[r2SCAN+rVV10] WSe2(0001)/Ge(100) interface: W_sep = 0.391 J/m2, shortest film–substrate distance = 2.91 angstrom, potential step due to the interface dipole = -0.200 eV
[r2SCAN meta-GGA] orthorhombic Al3 Ce2 Ni4 (space group Cmce, no. 64): net magnetic moment μ = 0.00 Bohr magnetons per atom
[r2SCAN+rVV10] orthorhombic Bi2 La5 Sn1 (space group Pbam, no. 55): net magnetic moment μ = 0.00 Bohr magnetons per atom
[r2SCAN meta-GGA] monoclinic Rh1 Ru1 Y3 (space group P21/c, no. 14): shortest Y–Rh bond length = 2.73 angstrom, shortest Y–Ru bond length = 2.76 angstrom
[r2SCAN meta-GGA] K3YU2O9 (space group P-3m1): principal component of the electric field gradient at the yttrium site = -0.53 ×10²¹ V/m², EFG asymmetry (Y) = 0.00, principal component of the electric field gradient at the uranium site = 5.53 ×10²¹ V/m², EFG asymmetry (U) = 0.00
[r2SCAN with HSE06 band edges] monoclinic ordered Mg0.125Zn0.875O (space group Cm, no. 8), interstitial O (O_{i}) (remark: further charges may be stable): trap level Et − Ev (+/0) = 0.80 eV, trap depth Ec − Et (+/0) = 2.02 eV, trap level Et − Ev (0/2−) = 2.57 eV, trap depth Ec − Et (0/2−) = 0.24 eV
[r2SCAN+U] Y24Cu7RuO48 (space group P1) (remark: the magnetic order is undecided): maximum local magnetic moment = 1.98 μ_B, μ_0M_s = 0.06 T, energy of the lowest non-ferromagnetic order relative to the ferromagnetic state = 0.0 meV per magnetic atom
[r2SCAN meta-GGA] trigonal Cl6 In1 Rb1 Sn1 (space group P312, no. 149): heat of formation = -1.51 eV/atom
[r2SCAN+U] Y2CoRuO6 (space group P21/c): ⟨V_Bader⟩(Y) = 11.9 Å³, ⟨V_Bader⟩(Co) = 8.6 Å³, ⟨V_Bader⟩(Ru) = 10.5 Å³, ⟨V_Bader⟩(O) = 11.9 Å³
[r2SCAN+rVV10] rhombohedral Cl6 In1 Sb1 Tl2 (space group R3, no. 146): energy above the convex hull = 141 meV per atom, cohesion energy = 2.91 eV/atom, density = 4.77 g/cm^3, formation energy with SOC = -1.064 eV/atom
[r2SCAN meta-GGA] monoclinic Ag8 Sn1 Sr3 (space group Cm, no. 8), neutral Ar interstitial (Ar_{i}), 36-atom simulation cell: maximum displacement of a host atom from its unrelaxed position = 1.537 angstrom
[r2SCAN meta-GGA] rhombohedral platinum trifluoride (space group R-3, no. 148): total spin moment (SOC included) = 0.96 μB per formula unit
[MACE-MPA-0 (machine-learned potential)] trigonal Al5 As4 Ga1 Sb2 (space group P3m1, no. 156), neutral Sb antisite on the As site (SbAs) (site 3 of 4), 48-atom cell, chemical potentials of the pure elements: formation energy E_f = 0.70 eV
[vdW-DF-cx] NbNi2 (space group Immm) (remark: doubtful: the differences between the cells may be largely numerical noise or rounding): lowest zone-center optical phonon frequency (negative if imaginary) = 174.7 cm^-1
[r2SCAN meta-GGA] orthorhombic Al6 Pd5 Rh1 (space group Cmmm, no. 65): interband part of Im ε(ω) at a photon energy of 0.5 eV = 59, interband part of Im ε(ω) at a photon energy of 0.75 eV = 17, interband part of Im ε(ω) at a photon energy of 1 eV = 7.1, interband part of Im ε(ω) at a photon energy of 1.25 eV = 3.3, interband part of Im ε(ω) at a photon energy of 1.5 eV = 2.0, interband part of Im ε(ω) at a photon energy of 2 eV = 2.4
[r2SCAN with HSE06's shift] a-Sb54Se46 (remark: a learned potential made the glass): RI at 1550 nm = 4.397